With r2SCAN+rVV10, we obtain for AlInMnSe$_4$ (I$\bar{4}$) an E$_{hull}$ of 0.0 meV/atom, a crystal binding energy relative to isolated atoms of 3.83 eV atom⁻¹ and a crystal density of 4.60 g/cm^3.

With r2SCAN+rVV10, we obtain for ISeY (Pmmn) an E$_{hull}$ of 0.0 meV/atom, a crystal binding energy relative to isolated atoms of 4.78 eV atom⁻¹, a crystal density of 4.65 g/cm^3 and a spin-orbit-corrected formation energy per atom of -1.940 eV atom⁻¹.

Calculations on AgNpRbSe$_3$ (Cmcm) with r2SCAN+rVV10 yield an E$_{hull}$ of 0.0 meV/atom, a crystal binding energy relative to isolated atoms of 4.16 eV atom⁻¹ and a crystal density of 6.55 g/cm^3.

With r²SCAN, we obtain for CuZn3InS5 (P1) an E$_{hull}$ of 11 meV/atom, a crystal binding energy relative to isolated atoms of 3.38 eV atom⁻¹ and a crystal density of 4.39 g/cm^3.

Calculations on CaGd2Te4 (P2/m) with r2SCAN+rVV10 yield an E$_{hull}$ of 20 meV/atom, a crystal binding energy relative to isolated atoms of 4.68 eV atom⁻¹, a crystal density of 5.91 g/cm^3 and a spin-orbit-corrected formation energy per atom of -1.700 eV atom⁻¹.

Calculations on sodium dineptunate (P2$_1$/c) with r²SCAN yield an E$_{hull}$ of 0.0 meV/atom, a crystal binding energy relative to isolated atoms of 5.63 eV atom⁻¹, a crystal density of 6.63 g/cm^3 and a spin-orbit-corrected formation energy per atom of -2.871 eV atom⁻¹. Measurements on Na2Np2O7 (phase not stated) find a formation enthalpy of -2894 kJ/mol (298.15 K).

Calculations on Ba$_2$Cu$_2$O$_{10}$PtSrY$_2$ (C2/m) with r²SCAN yield an E$_{hull}$ of 0.0 meV/atom, a crystal binding energy relative to isolated atoms of 5.54 eV atom⁻¹, a crystal density of 6.73 g/cm^3 and a spin-orbit-corrected formation energy per atom of -2.434 eV atom⁻¹.

Calculations on C$_{15}$H$_{14}$BrMnN$_2$O$_3$S (P$\bar{1}$) with r2SCAN+rVV10 yield an E$_{hull}$ of 259 meV/atom, a crystal binding energy relative to isolated atoms of 4.92 eV atom⁻¹ and a crystal density of 1.86 g/cm^3.

Calculations on Rb2SrThO4 (P2/m) with r²SCAN yield an E$_{hull}$ of 0.0 meV/atom, a crystal binding energy relative to isolated atoms of 5.38 eV atom⁻¹, a crystal density of 5.90 g/cm^3 and a spin-orbit-corrected formation energy per atom of -2.807 eV atom⁻¹.

With r²SCAN, we obtain for Ca2CuO2Cl (R-3m) an E$_{hull}$ of 2 meV/atom, a crystal binding energy relative to isolated atoms of 4.94 eV atom⁻¹ and a crystal density of 3.24 g/cm^3.

With r2SCAN+U, we obtain for Bi2CoAlO6 (R3) an E$_{hull}$ of 89 meV/atom, a crystal density of 9.01 g/cm^3 and a spin-orbit-corrected formation energy per atom of -1.674 eV atom⁻¹.

With r2SCAN+rVV10, we obtain for Br$_4$Cl$_3$Rb$_3$Sn$_2$ (Imm2) an E$_{hull}$ of 64 meV/atom, a crystal binding energy relative to isolated atoms of 3.15 eV atom⁻¹, a crystal density of 3.47 g/cm^3 and a spin-orbit-corrected formation energy per atom of -1.536 eV atom⁻¹.

With r2SCAN+rVV10, we obtain for C$_{11}$H$_{10}$MoNO$_4$Pt (P$\bar{1}$) an E$_{hull}$ of 295 meV/atom, a crystal binding energy relative to isolated atoms of 5.13 eV atom⁻¹, a crystal density of 2.87 g/cm^3 and a spin-orbit-corrected formation energy per atom of -0.258 eV atom⁻¹.

Calculations on KNiRhF6 (Imma) with r2SCAN+U yield an E$_{hull}$ of 16 meV/atom and a crystal density of 3.89 g/cm^3.

Calculations on C$_2$H$_7$MnO$_8$P (P2$_1$/c) with r2SCAN+U+rVV10 yield an E$_{hull}$ of 94 meV/atom and a crystal density of 2.47 g/cm^3.

With r2SCAN+rVV10, we obtain for AuBrS (P2$_1$/c) an E$_{hull}$ of 18 meV/atom, a crystal binding energy relative to isolated atoms of 2.91 eV atom⁻¹, a crystal density of 6.92 g/cm^3 and a spin-orbit-corrected formation energy per atom of -0.127 eV atom⁻¹.

Calculations on zinc perrhenate (P$\bar{3}$m1) with r2SCAN+rVV10 yield an E$_{hull}$ of 0.0 meV/atom, a crystal binding energy relative to isolated atoms of 5.42 eV atom⁻¹, a crystal density of 5.54 g/cm^3 and a spin-orbit-corrected formation energy per atom of -1.727 eV atom⁻¹. Experiment gives ZnRe2O8 (phase not stated) a density of 5.46 g/cm³.

With r2SCAN+rVV10, we obtain for K3AsSe4 (Pnma) an E$_{hull}$ of 0.0 meV/atom, a crystal binding energy relative to isolated atoms of 3.05 eV atom⁻¹ and a crystal density of 3.39 g/cm^3.

Calculations on ordered Sr$_{0.5}$Ca$_{0.5}$Y$_2$S$_4$ (R3m) with r2SCAN+rVV10 yield an E$_{hull}$ of 136 meV/atom, a crystal binding energy relative to isolated atoms of 5.62 eV atom⁻¹ and a crystal density of 3.21 g/cm^3.

Calculations on K$_2$PtSeTe (Imm2) with r2SCAN+rVV10 yield an E$_{hull}$ of 17 meV/atom, a crystal binding energy relative to isolated atoms of 3.62 eV atom⁻¹, a crystal density of 5.48 g/cm^3 and a spin-orbit-corrected formation energy per atom of -0.960 eV atom⁻¹.

Calculations on CuS$_3$Zr (P2$_1$/m) with r²SCAN yield an E$_{hull}$ of 83 meV/atom, a crystal binding energy relative to isolated atoms of 4.80 eV atom⁻¹ and a crystal density of 4.73 g/cm^3.

With r²SCAN, we obtain for BaCu2CdF8 (I422) an E$_{hull}$ of 30 meV/atom, a crystal binding energy relative to isolated atoms of 4.07 eV atom⁻¹ and a crystal density of 5.19 g/cm^3.

Calculations on CaCl$_9$Cs$_3$Ge$_2$ (P$\bar{3}$m1) with r2SCAN+rVV10 yield an E$_{hull}$ of 28 meV/atom, a crystal binding energy relative to isolated atoms of 3.57 eV atom⁻¹ and a crystal density of 3.37 g/cm^3.

Calculations on NH4InBr3 (P-1) with r2SCAN+rVV10 yield an E$_{hull}$ of 24 meV/atom, a crystal binding energy relative to isolated atoms of 3.04 eV atom⁻¹ and a crystal density of 3.32 g/cm^3.